Within strained cells' levels (r2SCAN, without spin-orbit coupling), Sn4TeS3 (Pm) (temperature: 600, bands: hse06, carriers: electrons, doping: 19) is found to have a deformation potential constant E1 for electrons of 1.8 eV.